When a TiPd₃Al(010) slab in Cmcm (2 Pd termination above TiAl) is calculated with r2SCAN meta-GGA, the work function φ is 4.70 eV. When a Hf₅NbC₆(010) slab in C2/m (Hf₂C₂ termination above HfNbC₂) is calculated with r2SCAN meta-GGA, the work function φ is 3.28 eV. When a hexagonal perovskite Ba₃NiIr₂O₉(0001) slab (a half layer of Ni termination above BaO₃) is calculated with r2SCAN meta-GGA, the work function φ is 4.07 eV. When a Mg₆Pt₅Ag(001) slab in P2/m (20.5 Å thick film) is calculated with vdW-DF3-opt2, the work function φ is 4.46 eV. We ran r²SCAN+SOC on a MgPd₇Sb₂As₂(001) slab in C2/m (15.0 Å thick film) (remark: doubtful) and found that its work function φ is 4.81 eV. We ran HSE06 hybrid DFT on a LaYBiTe(112̄0) slab in R3m (9.0 Å thick film) and found that its work function φ is 3.20 eV. We ran r2SCAN meta-GGA on a TiW₃(011̄8) slab in R3̄m and found that its work function φ is 4.82 eV. We ran r2SCAN meta-GGA on a Mn₅SiB₂(102) slab in I4/mcm and found that its work function φ is 4.37 eV.